Computed values

compound, symmetry, theory, result
CsSn2I5, I4/mcm, r²SCAN+rVV10, unit cell volume 1297 Å³; number of formula units Z 4
LuCuAl, P63/mmc, r²SCAN+SOC, unit cell volume (Z = 2) 109.7 Å³
LaMnRuP2, I-4m2, DFT-LDA, unit cell volume 159.0 Å³; number of formula units Z 2
Cd1 Cl2 H2 O2 Zn1, "P3m1, #156", r2SCAN meta-GGA, unit cell volume 111.7 Å³; number of formula units Z 1
Ca2 Fe1 Ge4 Ni3, "P-4m2, #115", r2SCAN meta-GGA, unit cell volume 163.3 Å³; number of atoms in the cell 10; volume per atom 16.33 Å³
Ca1 Rh2 Si2, "I4/mmm, #139", r2SCAN meta-GGA, unit cell volume 166.0 Å³; number of formula units Z 2; volume per atom 16.60 Å³
F4 Mn1 Pb1, "I4_1/a, #88", PBE+U, unit cell volume 383.3 Å³; number of atoms in the cell 24
Al3 Ga1 In2 P4 Sb2, "Cm, #8", HSE06 hybrid DFT, unit cell volume 596.5 Å³; number of atoms in the cell 24
C14H8Mn2N2O10, P21/c, r²SCAN+rVV10, unit cell volume (72 atoms) 742.3 Å³
As1 Ca2 I1, "R-3m, #166", r2SCAN meta-GGA, "unit cell volume (hexagonal axes, 12 atoms) 372.2 Å³; volume per atom 31.02 Å³"
Au4 Cu4 Ga1, "I4/mmm, #139", r2SCAN meta-GGA, unit cell volume 265.1 Å³; number of atoms in the cell 18; volume per atom 14.73 Å³
Hg2 Se1 Te2 Zn1, "Cm, #8", r2SCAN meta-GGA, unit cell volume 371.5 Å³; number of formula units Z 2
Al1 Ba3 N3, "P2_1/c, #14", r2SCAN meta-GGA, unit cell volume (Z = 4) 551.0 Å³
P-phase sodium niobium oxide, "Pbcm, #57", PBE0, unit cell volume 473.6 Å³; number of formula units Z 8
Cu1 Ga1 In1 O4, "R3m, #160", DFT (PBEsol), unit cell volume (hexagonal axes) 242.5 Å³; number of formula units Z 3
Ag1 K1 Mg1 O4 Sn1, "P2_1/c, #14", r²SCAN+rVV10, unit cell volume 423.0 Å³; number of atoms in the cell 32